compound	symmetry	system	functional	remark	result
monoclinic GeSi₂O₆	C2/c	O-site N, 8f site at (0.11, 0.3, 0.15)	r2SCAN with HSE06 band edges	further charges may be stable	unpaired electrons (charge 0) 1; unpaired electrons (charge -1) 0.00
monoclinic SrLaCuRuO₆	Pc	-	r2SCAN	-	formation energy -2.19 eV per atom
CuPt-ordered In2AsP	R3m	P vacancy, in the growth that favours it most	r2SCAN+rVV10 with HSE06 band edges	-	formation energy with Fermi level at valence band top (charge +1) 1.41 eV; formation energy with Fermi level at valence band top (charge 0) 1.95 eV; formation energy with Fermi level at valence band top (charge -1) 2.58 eV; formation energy with Fermi level at valence band top (charge -2) 3.73 eV; formation energy with Fermi level at valence band top (charge -3) 4.96 eV
tetragonal TiAgAl₂	I-4m2	-	r2SCAN	-	formation energy -0.16 eV per atom